Computed values

According to PET-OMAD-S (machine-learned potential), ilmenite-type lithium niobate has a unit-cell volume (hexagonal axes, Z = 6) of 330.8 Å³ and a volume per atom of 11.03 Å³.

At the GGA-PBEsol level, Ba1 O8 Ti1 V2 [No. 164] shows a unit-cell volume of 184.2 Å³ and a number of atoms in the cell of 12.

At the GFN1-xTB (tight binding) level, C3 Si1 [No. 115] shows a unit-cell volume (4 atoms) of 32.83 Å³ and a volume per atom of 8.207 Å³.

At the HSEsol level, Be1 Sb2 Sn1 [No. 122] shows a unit-cell volume (Z = 4) of 434.9 Å³.

According to r2SCAN+rVV10, B1 Ba1 Bi1 O4 [No. 62] has a unit-cell volume of 422.0 Å³ and a number of atoms in the cell of 28.

At the r²SCAN level, NaGa(CO3)2 [R-3] shows a unit-cell volume (hexagonal axes) of 301.8 Å³ and a number of formula units Z of 3.

At the GGA-PBEsol level, GaP [Pa-3] shows a unit-cell volume (16 atoms) of 293.6 Å³.

According to HSE, Fe7 N2 Zn1 [No. 139] has a unit-cell volume of 230.6 Å³, a number of atoms in the cell of 20 and a volume per atom of 11.53 Å³.

At the r²SCAN level, HfAuZn [P-62m] shows a unit-cell volume of 159.8 Å³ and a number of formula units Z of 3.

At the r²SCAN level, Ba1 P1 Pd1 [No. 194] shows a unit-cell volume of 146.4 Å³ and a number of atoms in the cell of 6.

At the r²SCAN level, RbK2CuSe2 [I4/mmm] shows a unit-cell volume of 457.0 Å³ and a number of formula units Z of 2.

At the r²SCAN level, C6 Nb2 Si3 W1 [No. 156] shows a unit-cell volume (Z = 1) of 144.0 Å³ and a volume per atom of 12.00 Å³.

According to GGA-PBEsol, N5 Sc2 Y3 [No. 166] has a unit-cell volume (hexagonal axes, Z = 3) of 392.9 Å³.

At the r2SCAN+rVV10 level, defect chalcopyrite cadmium indium telluride shows a unit-cell volume (Z = 2) of 493.8 Å³ and a volume per atom of 35.27 Å³.

According to r²SCAN, Be1 Li1 N5 Si3 [No. 8] has a unit-cell volume of 361.2 Å³, a number of atoms in the cell of 40 and a volume per atom of 9.030 Å³.

At the GGA-PBEsol level, O4 Sn1 Zn3 [No. 44] shows a unit-cell volume (16 atoms) of 212.0 Å³.

At the mBEEF level, Br6 Cs1 Li1 Te1 [No. 149] shows a unit-cell volume of 356.2 Å³ and a number of formula units Z of 1.

At the PET-OMat-S (machine-learned potential) level, Co2 Ni1 Ru1 Si8 [No. 47] shows a unit-cell volume (12 atoms) of 163.0 Å³.

At the r²SCAN level, Gd2 H1 N1 O1 [No. 156] shows a unit-cell volume (Z = 1) of 69.20 Å³.

According to MS1, In6 N4 P1 Sb1 [No. 156] has a unit-cell volume of 238.9 Å³, a number of formula units Z of 1 and a volume per atom of 19.91 Å³.

At the r²SCAN level, Al1 As1 Ga3 N3 [No. 156] shows a unit-cell volume of 108.3 Å³ and a number of atoms in the cell of 8.

At the DFT-LDA level, Co1 Ge3 La1 [No. 107] shows a unit-cell volume (Z = 2) of 176.9 Å³.

At the r²SCAN level, Ge1 Nd1 Sc1 [No. 139] shows a unit-cell volume (Z = 4) of 298.2 Å³.

At the r2SCAN+rVV10 level, Ga2 Sb2 Te5 [No. 164] shows a unit-cell volume of 264.2 Å³ and a number of atoms in the cell of 9.